Calculated properties

With DFT-PBEsol, we obtain for cubic FrRbLuInI<sub>6</sub> in F-43m (remark: doubtful: the cell and its end members may not have kept one structure) an energy of mixing ΔE<sub>mix</sub> (reference states: Fr<sub>2</sub>LuInI<sub>6</sub> and Rb<sub>2</sub>LuInI<sub>6</sub>, both in space group Fm-3m) of 0.034 meV atom⁻¹.